First-principles data

crystal & functional & distance to the next valence band of its spin [eV] \\
\hline
perovskite RbMnF$_{3}$ & r2SCAN+U & 0.00 \\